crystal	symmetry	theory	result
Ca4BiSbS	I4mm	r²SCAN+rVV10	electron density of states mass 0.42 m_e; effective density of conduction states at 300 K 6.7e+18 per cm³; distance to the next conduction band 0.06 eV; hole mass 0.40 m_e; hole density of states mass 0.49 m_e; effective density of valence states at 300 K 8.6e+18 per cm³
Rb2NpO4	I4/mmm	r²SCAN	electron density of states mass 7.6 m_e; effective density of conduction states at 300 K 5.2e+20 per cm³; distance to the next conduction band of its spin 0.00 eV; hole density of states mass 41 m_e; effective density of valence states at 300 K 6.7e+21 per cm³; distance to the next valence band of its spin 0.41 eV
HoP3O9	Cc	r²SCAN	electron density of states mass 0.55 m_e; effective density of conduction states at 300 K 1e+19 per cm³; distance to the next conduction band 0.96 eV; hole mass 7.7 m_e; hole density of states mass 10 m_e; effective density of valence states at 300 K 8.2e+20 per cm³
double perovskite Sr2ScTaO6	P21/c	r²SCAN	electron density of states mass 1.3 m_e; effective density of conduction states at 300 K 3.5e+19 per cm³; distance to the next conduction band 0.00 eV; hole mass 3.6 m_e; hole density of states mass 9.8 m_e; effective density of valence states at 300 K 7.7e+20 per cm³
Li2GaVO4	P-1	r²SCAN+U	electron density of states mass 3.7 m_e; effective density of conduction states at 300 K 1.8e+20 per cm³; distance to the next conduction band of its spin 0.10 eV; hole mass 12 m_e; hole density of states mass 14 m_e; effective density of valence states at 300 K 1.4e+21 per cm³
CuHgPuO5	C2/c	r²SCAN	electron density of states mass 2.8 m_e; effective density of conduction states at 300 K 1.2e+20 per cm³; distance to the next conduction band of its spin 0.11 eV; distance to the conduction bottom of the other spin 1.11 eV; hole mass 3.7 m_e; hole density of states mass 4.1 m_e
Ca2Pd(PO4)2	C2/m	r²SCAN	electron density of states mass 9.7 m_e; effective density of conduction states at 300 K 7.6e+20 per cm³; distance to the next conduction band 3.92 eV; hole mass 5.2 m_e; hole density of states mass 16 m_e; effective density of valence states at 300 K 1.7e+21 per cm³
KCuF4	P21/c	r²SCAN	electron density of states mass 14 m_e; effective density of conduction states at 300 K 1.3e+21 per cm³; distance to the next conduction band 0.00 eV; hole mass 2.4 m_e; hole density of states mass 8.9 m_e; effective density of valence states at 300 K 6.7e+20 per cm³
Li3VF6	C2/c	r²SCAN+U	electron density of states mass 25 m_e; effective density of conduction states at 300 K 3.1e+21 per cm³; distance to the next conduction band of its spin 0.00 eV; distance to the conduction bottom of the other spin 1.25 eV; hole density of states mass 16 m_e; effective density of valence states at 300 K 1.7e+21 per cm³
C8H14O12Zn	P-1	r²SCAN+rVV10	electron density of states mass 4.3 m_e; effective density of conduction states at 300 K 2.2e+20 per cm³; distance to the next conduction band 0.45 eV; hole mass 15 m_e; hole density of states mass 12 m_e; effective density of valence states at 300 K 1e+21 per cm³
Ca3P2	C2/m	r²SCAN+rVV10	electron density of states mass 3.6 m_e; effective density of conduction states at 300 K 1.7e+20 per cm³; distance to the next conduction band 0.02 eV; hole mass 1.5 m_e; hole density of states mass 3.8 m_e; effective density of valence states at 300 K 1.8e+20 per cm³
BaHfCl6	C2/c	r²SCAN+rVV10	electron density of states mass 5.7 m_e; effective density of conduction states at 300 K 3.4e+20 per cm³; distance to the next conduction band 0.10 eV; hole mass 6.9 m_e; hole density of states mass 7.6 m_e; effective density of valence states at 300 K 5.3e+20 per cm³
Ba7CuFe6F34	C2/m	r²SCAN+U	electron density of states mass 13 m_e; effective density of conduction states at 300 K 1.2e+21 per cm³; distance to the next conduction band of its spin 0.63 eV; distance to the conduction bottom of the other spin 0.75 eV; hole density of states mass 13 m_e; effective density of valence states at 300 K 1.2e+21 per cm³
BaVOF4	Pca21	r²SCAN+U	electron density of states mass 7.9 m_e; effective density of conduction states at 300 K 5.5e+20 per cm³; distance to the next conduction band of its spin 0.00 eV; distance to the conduction bottom of the other spin 0.82 eV; hole density of states mass 21 m_e; effective density of valence states at 300 K 2.4e+21 per cm³
HoCdRhO4	Imma	r²SCAN	electron density of states mass 0.49 m_e; effective density of conduction states at 300 K 8.6e+18 per cm³; distance to the next conduction band 1.25 eV; hole mass 1.6 m_e; hole density of states mass 1.7 m_e; effective density of valence states at 300 K 5.5e+19 per cm³
CoCl2·6H2O	C2/m	r²SCAN+U+rVV10	electron density of states mass 29 m_e; effective density of conduction states at 300 K 3.9e+21 per cm³; distance to the next conduction band of its spin 1.02 eV; hole mass 22 m_e; hole density of states mass 11 m_e; effective density of valence states at 300 K 9.7e+20 per cm³